First-principles data

With r2SCAN, we obtain for orthorhombic RhPtP [#54] an energy above hull of 72 meV/atom, a cohesive energy of 5.43 eV/atom, a states at Fermi level of 0.39 per eV per atom, an unenhanced Sommerfeld coefficient of 2.73 mJ/(mol K²), a density of 12.4 g/cm³ and a formation energy with spin-orbit coupling of -0.576 eV/atom.
With r²SCAN+rVV10, we obtain for Pb3O(BO3)F [Pbcm] an isochoric heat capacity (50 K) of 67.5 J/(mol K), an isochoric heat capacity (100 K) of 111.6 J/(mol K), an isochoric heat capacity (200 K) of 153.9 J/(mol K), an isochoric heat capacity (298 K) of 176.4 J/(mol K), an isochoric heat capacity (600 K) of 205.2 J/(mol K) and an isochoric heat capacity (1000 K) of 216.9 J/(mol K).
Calculations on a sheet of rhombohedral CoSe (cobalt(II) selenide) [#166] (2 layers) with PBEsol+DMFT yield an electronic heat capacity coefficient γ of 6.154 mJ/(mol K²).
With r2SCAN, we obtain for La2Zn3Al5 [Ibam] an energy above hull of 1 meV/atom, a cohesive energy of 3.51 eV/atom, a states at Fermi level of 0.25 per eV per atom, an unenhanced Sommerfeld coefficient of 5.9 mJ/(mol K²) and a density of 5.03 g/cm³.
Calculations on Sr2CaGeN [P4/mmm] with r²SCAN+rVV10 yield an energy above hull of 64 meV/atom, a cohesive energy of 3.75 eV/atom, a states at Fermi level of 0.60 per eV per atom, an unenhanced Sommerfeld coefficient of 7.10 mJ/(mol K²) and a density of 3.97 g/cm³.
With r2SCAN, we obtain for tetragonal Ce3Cu4As4O2 [#139] an energy above hull of 13 meV/atom, a cohesive energy of 4.93 eV/atom, a states at Fermi level of 0.65 per eV per atom, an unenhanced Sommerfeld coefficient of 19.8 mJ/(mol K²) and a density of 7.48 g/cm³.
With PBEsol+DMFT, we obtain for tetragonal FeCoGaGe [#129] (1 + 1 superlattice) an electronic heat capacity coefficient γ of 6.444 mJ/(mol K²).
With PBEsol+DMFT, we obtain for tetragonal TiCoPtAl [#119] an electronic heat capacity coefficient γ of 4.348 mJ/(mol K²).
Calculations on amorphous Ca60Al30Ga10 with r2SCAN (remark: a learned potential made the glass) yield a vibrational entropy at 300 K of 4.47 k_B per atom and a zero-point energy of 27.3 meV/atom.
Calculations on hexagonal ScNbZr6 [#187] with PBEsol+DMFT yield an electronic heat capacity coefficient γ of 21.960 mJ/(mol K²).
With r²SCAN+U, we obtain for monoclinic TlCrP2O7 [#14] an isochoric heat capacity (50 K) of 38 J/(mol K), an isochoric heat capacity (100 K) of 79 J/(mol K), an isochoric heat capacity (200 K) of 142 J/(mol K), an isochoric heat capacity (298 K) of 180 J/(mol K), an isochoric heat capacity (600 K) of 236 J/(mol K) and an isochoric heat capacity (1000 K) of 258 J/(mol K).
Calculations on In25.1Sn7.1Zn5.1Si2O60.8 glass with r²SCAN+rVV10 (remark: a learned potential made the glass) yield a vibrational entropy at 300 K of 2.59 k_B per atom and a zero-point energy of 64.0 meV/atom.
Calculations on hexagonal Sr3CrN3 [#176] with r2SCAN yield an isochoric heat capacity (50 K) of 37.8 J/(mol K), an isochoric heat capacity (100 K) of 84.0 J/(mol K), an isochoric heat capacity (200 K) of 126.0 J/(mol K), an isochoric heat capacity (298 K) of 144.2 J/(mol K), an isochoric heat capacity (600 K) of 164.5 J/(mol K) and an isochoric heat capacity (1000 K) of 170.8 J/(mol K).
With r2SCAN, we obtain for Ti2IrCu [Cmcm] an energy above hull of 10 meV/atom, a cohesive energy of 5.67 eV/atom, a states at Fermi level of 0.56 per eV per atom, an unenhanced Sommerfeld coefficient of 5.28 mJ/(mol K²), a density of 10.01 g/cm³ and a formation energy with spin-orbit coupling of -0.578 eV/atom.
Calculations on hexagonal close-packed barium (Ba) (started as hcp) with PBEsol yield an entropy at 298.15 K of 62.42 J/(mol K). Experiment gives Ba (bcc, Im-3m) a standard entropy of 62.8 J/(mol K) (298 K).
With r2SCAN, we obtain for tetragonal Ti2VRh [#123] an energy above hull of 6 meV/atom, a cohesive energy of 5.37 eV/atom, a states at Fermi level of 0.78 per eV per atom, an unenhanced Sommerfeld coefficient of 7.40 mJ/(mol K²) and a density of 6.91 g/cm³.
With r2SCAN, we obtain for rhombohedral Ba3CaRhO6 [#167] a vibrational entropy (50 K) of 23 J/(mol K), a vibrational entropy (100 K) of 80 J/(mol K), a vibrational entropy (200 K) of 190 J/(mol K), a vibrational entropy (298 K) of 277 J/(mol K), a vibrational entropy (600 K) of 453 J/(mol K) and a vibrational entropy (1000 K) of 590 J/(mol K).
With r2SCAN, we obtain for monoclinic YPd8P2 [#12] an energy above hull of 36 meV/atom, a cohesive energy of 4.64 eV/atom, a states at Fermi level of 0.40 per eV per atom, an unenhanced Sommerfeld coefficient of 10.3 mJ/(mol K²) and a density of 9.53 g/cm³.
Calculations on orthorhombic ZrRhB4 [#55] with r2SCAN yield an energy above hull of 60 meV/atom, a cohesive energy of 6.60 eV/atom, a states at Fermi level of 0.30 per eV per atom, an unenhanced Sommerfeld coefficient of 4.20 mJ/(mol K²) and a density of 6.89 g/cm³.
With r²SCAN+rVV10, we obtain for In33.5Sn3.1Al2.8O60.6 glass (remark: a learned potential made the glass) a vibrational entropy at 300 K of 2.60 k_B per atom and a zero-point energy of 62.5 meV/atom.
With r²SCAN+rVV10, we obtain for amorphous Sb36Te42Se22 (remark: a learned potential made the glass) a vibrational entropy at 300 K of 5.88 k_B per atom and a zero-point energy of 18.3 meV/atom.
With PBEsol+DMFT at 600 K with a fixed double counting, we obtain for CaRh [Cmcm] a magnetic ions' share of the states at the poorer edge of the gap by DMFT, taken as 0 if there is no gap or a wide band sets it of 0.00 % and an electronic heat capacity coefficient by DMFT of 4.18 mJ/(mol K²).
Calculations on In26.9Zn6.5Ga4.5Sn2.9O59.3 glass with r²SCAN+rVV10 (remark: a learned potential made the glass) yield a vibrational entropy at 300 K of 2.66 k_B per atom and a zero-point energy of 61.2 meV/atom.
Calculations on tetragonal Y5Mg [#123] with r2SCAN yield an energy above hull of 34 meV/atom, a cohesive energy of 3.72 eV/atom, a states at Fermi level of 1.03 per eV per atom, an unenhanced Sommerfeld coefficient of 14.58 mJ/(mol K²) and a density of 4.12 g/cm³.